Calculated properties

[r²SCAN] tetragonal Al₅Ga₂Ag [I4/mmm]: L* value = 95, CIELAB red-green coordinate a* = 0.00, colour coordinate b* = 0.00, metric chroma C*ab = 0.00
[r2SCAN+rVV10] monoclinic PuCeCl₅ [P2₁/m]: net spin moment = 1.00 μB/atom
[r²SCAN] cubic BiAuSrBa [F4̄3m]: mh* (harmonic average over directions) = 0.231 mₑ
[r²SCAN] tetragonal AlGa₃Ag₄Ba₂ [P4̄m2]: principal EFG component Vzz at the Ba site = -0.64 ×10²¹ V/m², electric field gradient asymmetry η at the barium nucleus = 0.15, magnitude of CQ(Ba) = 3.64 MHz, highest NQR transition frequency for Ba = 1.83 MHz, principal EFG component Vzz at the Al site = -1.51 ×10²¹ V/m², electric field gradient asymmetry η at the aluminum nucleus = 0.00
[r²SCAN] rhombohedral Ti₂HfC [R3̄m]: imaginary dielectric function ε2 (interband only) at 0.5 eV = 93, imaginary dielectric function ε2 (interband only) at 0.75 eV = 51, imaginary dielectric function ε2 (interband only) at 1 eV = 26, imaginary dielectric function ε2 (interband only) at 1.25 eV = 19, imaginary dielectric function ε2 (interband only) at 1.5 eV = 13, imaginary dielectric function ε2 (interband only) at 2 eV = 12
[PBEsol+D3(BJ)-ATM] cubic Mg₄TeSe₃ [Pm3̄m], ε_biax = -1% in the (111) plane: lowest optical phonon frequency at Γ (imaginary shown as negative) = 49.05 cm⁻¹
[r²SCAN] cubic Ru₂FeNb [Fm3̄m]: imaginary dielectric function ε2 (interband only) at 0.5 eV = 40, imaginary dielectric function ε2 (interband only) at 0.75 eV = 39, imaginary dielectric function ε2 (interband only) at 1 eV = 31, imaginary dielectric function ε2 (interband only) at 1.25 eV = 35, imaginary dielectric function ε2 (interband only) at 1.5 eV = 45, imaginary dielectric function ε2 (interband only) at 2 eV = 23
[r²SCAN] orthorhombic AlFeMn₂ (010) [Pmmm], outermost layer Mn, subsurface Al: work function φ = 4.34 eV